Calculated properties

HfCrN2 (P-6m2) / RPBE (remark: another spin order may be lower) / magnetic moment per formula unit: 2.07 μB
Cu2FeAlO4 (P-3m1, No. 164) / DFT-PBEsol (remark: other calculations of this phase find no net moment) / magnetic moment: 1.00 μB per formula unit